First-principles data

r2SCAN predicts that AlPt₄Sc₅ (P4/mmm) has a unit cell volume of 180.5 Å³ and a number of formula units Z of 1.
BLYP predicts that CaPtLi2 (P4/mmm) has a cell volume V (4 atoms) of 79.88 Å³.
r2SCAN predicts that MgTiN2 (R-3m) has a unit cell volume (hexagonal axes) of 117.2 Å³ and a number of atoms in the cell of 12.
r2SCAN gives Rh₃GaO₆ (R3) a unit-cell volume (hexagonal axes) of 311.4 Å³ and a number of atoms in the cell of 30.
r²SCAN0 predicts that NaCl has a unit cell volume of 175.4 Å³ and a number of atoms in the cell of 8.
SCAN predicts that ordered AlAs₀.₅Sb₀.₅ (Pmn2₁) has a unit cell volume of 207.3 Å³, a number of atoms in the cell of 8 and a volume per atom of 25.91 Å³.
revPBE+D3 gives InLiS₂ (Pna2₁) a cell volume of 349.6 Å³ and a number of formula units Z of 4.
vdW-DF3-opt2 predicts that Li₂GeSe₃ (Cm) has a unit cell volume of 566.7 Å³ and a number of formula units Z of 4.
PET-OMat-S (machine-learned potential) predicts that Cu₂WNbTi₂ (P4mm) has a volume of the conventional unit cell of 91.60 Å³, a number of formula units Z of 1 and a volume per atom of 15.27 Å³.
PET-OMat-S (machine-learned potential) gives PtGe₂ (Pnnm) a unit cell volume of 109.2 Å³ and a number of formula units Z of 2.
r2SCAN gives PdZr₅ (Cmmm) a unit cell volume of 256.9 Å³, a number of formula units Z of 2 and a volume per atom of 21.41 Å³.
PET-OMAD-S (machine-learned potential) gives GeSi5 (P2/m) a cell volume (12 atoms) of 245.0 Å³.